First-principles data

r²SCAN run on YbAg₂ (#74) finished: calculated density = 9.68 g/cm³, E_hull (compound itself excluded from the hull) = -28 meV atom⁻¹, E_coh = 2.89 eV per atom, density of states at the Fermi level = 0.57 per eV per atom
PBEsol run on ordered Mg₀.₈Cd₀.₂O (#71) finished: polycrystalline shear wave velocity = 4.533 km s⁻¹, θD from elastic constants = 690.4 K
r2SCAN+rVV10 run on Li₂Se₂ (lithium diselenide) (#194) finished: ΔEf = -1.01 eV per atom
HSE06 run on LiGeS (R-3m) finished: ΔEf = -0.83 eV per atom
HSE06 run on Bi₂O₂ICl (#99) finished: calculated smallest valence-to-conduction band separation at the same k-point = 2.86 eV
PBE run on NiIBr, atomically thin sheet (remark: doubtful) finished: ionisation energy = 5.01 eV
r2SCAN run on Ge_(1−x)Si_x (x = 10%) doped with 10^20.4 cm⁻³ Cd and grown at 650 °C finished: log10 of the p-type carrier density in 1/cm³ = 20.37
r2SCAN+U run on Co₂PtO₅ (#15) finished: rigidity modulus = 79 GPa, Young's modulus = 210 GPa
r²SCAN run on shandite Rh3Sn2S2 (R-3m) finished: calculated density = 8.14 g/cm³, E_hull (compound itself excluded from the hull) = 15 meV atom⁻¹, E_coh = 4.66 eV per atom, density of states at the Fermi level = 0.53 per eV per atom [measured: density 8.243 g/cm³ (trigonal, X-ray density)]
HSE06 run on Tl2CaSnTe4 (I-42m) finished: calculated band gap = 1.15 eV
WC run on ordered Cs₀.₅K₀.₅F (#123) finished: calculated band gap = 5.16 eV
PBEsol run on LaGeSi (P63/mmc), on the lattice of LaCuSi finished: average distance from each atom to its closest neighbor = 2.665 angstrom, ⟨dNN⟩ (Ge site, 3-fold coordination) = 2.413 angstrom